DFT results

## NaTlSb2Se4 (C2/m)
PET-OMAD-S (machine-learned potential) results
volume of the conventional unit cell (Z = 2): 423.7 Å³

## hexagonal HfP (P-6m2)
DFT (r2SCAN) results
volume of the conventional unit cell: 36.70 Å³
number of atoms in the cell: 2

## Zr4NO (Pmmm)
MACE-MPA-0 (machine-learned potential) results
volume of the conventional unit cell: 196.2 Å³
number of formula units Z: 2

## Eu2GaTaO6 (P21/c)
DFT (PBE) results
volume of the conventional unit cell: 250.0 Å³
number of atoms in the cell: 20

## triclinic Mo3(P2O7)2 (P-1)
DFT (r2SCAN) results
volume of the conventional unit cell: 270.3 Å³
number of atoms in the cell: 21

## orthorhombic MgCr2O5 (Cmcm)
DFT (r2SCAN) results
volume of the conventional unit cell (Z = 4): 396.5 Å³

## rhombohedral ordered HgSe0.8Te0.2 (R-3m)
hybrid DFT (HSE06) results
volume of the conventional unit cell (hexagonal axes, 30 atoms): 731.8 Å³

## spinel Fe2GeO4
r2SCAN+D4 results
volume of the conventional unit cell: 585.2 Å³
number of atoms in the cell: 56